LaMg₅Sn₂ (space group Immm) was studied in r2SCAN, where its reflectance (λ = 450 nm) equals 62 %, its reflectance (λ = 550 nm) equals 57 %, its reflectance (λ = 633 nm) equals 57 % and its reflectance (λ = 650 nm) equals 58 %.
NiAs-type BiRh was studied in r2SCAN, where its reflectance (λ = 450 nm) equals 41 %, its reflectance (λ = 550 nm) equals 49 %, its reflectance (λ = 633 nm) equals 57 % and its reflectance (λ = 650 nm) equals 59 %.